Simulation summary

rhombohedral Pt$_3$Sn$_4$ (R$\bar{3}$m) by r2SCAN → v$_F$,rms 0.99 ×10⁶ m/s, Allen–Dynes logarithmically averaged phonon energy 8.3 meV, α²F(ω)/ω-weighted RMS phonon energy 11 meV, λ⟨(ħω)²⟩ 53 meV², λ-weighted median phonon energy 7.7 meV, maximum phonon energy 24 meV
hexagonal Y$_4$ZnC$_2$Bi (P$\bar{6}$m2) by r2SCAN → abs(m$_{spin}$) on Zn (SOC) 0.19 μB, net spin magnetisation including spin-orbit coupling 1.13 μB per formula unit
orthorhombic ErCoGe$_2$ (Cmcm) by r2SCAN → PDOS(E$_F$) of erbium 5d orbitals per eV per atom of Er 0.42, PDOS(E$_F$) of cobalt 3d orbitals per eV per atom of Co 0.68, PDOS(E$_F$) of germanium 4s orbitals per eV per atom of Ge 0.030, PDOS(E$_F$) of germanium 4p orbitals per eV per atom of Ge 0.19
orthorhombic SrCuCrTe$_3$ (Cmcm) by r2SCAN+rVV10 → ⟨V$_{Bader}$⟩(Sr) 19.8 Å^3, ⟨V$_{Bader}$⟩(Cu) 14.8 Å^3, ⟨V$_{Bader}$⟩(Cr) 12.9 Å^3, ⟨V$_{Bader}$⟩(Te) 35.8 Å^3
orthorhombic Hf$_2$TiN (Immm) by r2SCAN → mean atomic volume 16.2 Å³/atom
monoclinic Ba$_7$B$_4$S$_{13}$ (C2/c) by r2SCAN+rVV10 → energy above the ground-state hull 0.0 meV/atom, cohesive energy 5.13 eV per atom, ρ 3.84 g/cm^3
orthorhombic Cd$_2$SnSiN$_4$ (Pmn2$_1$) by HSE06 → theoretical band gap 1.39 eV
monoclinic La$_2$Fe$_3$Al$_9$ (C2/c) by r2SCAN → PDOS(E$_F$) of lanthanum 5d orbitals per eV per atom of La 0.45, PDOS(E$_F$) of lanthanum 4f orbitals per eV per atom of La 0.083, PDOS(E$_F$) of iron 3d orbitals per eV per atom of Fe 1.09, PDOS(E$_F$) of aluminum 3p orbitals per eV per atom of Al 0.19
monoclinic Ba$_2$Ag$_7$Ga$_2$ (C2/m) by r2SCAN → interband imaginary permittivity ε″ at 3 eV 5.5, interband imaginary permittivity ε″ at 5 eV 4.5
monoclinic Hf$_5$NbC$_5$ (C2/m) by r2SCAN → interband imaginary permittivity ε″ at 0.5 eV 39, interband imaginary permittivity ε″ at 0.75 eV 26, interband imaginary permittivity ε″ at 1 eV 19, interband imaginary permittivity ε″ at 1.25 eV 18, interband imaginary permittivity ε″ at 1.5 eV 17, interband imaginary permittivity ε″ at 2 eV 17
Ni(111)/1L ZrS$_3$ contact by r2SCAN+rVV10 (remark: the sheet didn't stay whole) → unrelaxed separation energy per unit area 2.372 J/m^2, sheet-to-surface distance 1.857 Å, contact work function 5.029 eV, vacuum level shift on adding the 2D layer -0.138 eV
double perovskite Ba$_2$YBiO$_6$ by r2SCAN shifted to the HSE06 gap → photon energy at which the direct absorption coefficient reaches 10 μm⁻¹ 4.66 eV, absorption coefficient at 589 nm from direct transitions 0.00 per μm, ideal PCE at 0.5 μm absorber thickness (direct transitions only) 0.0 %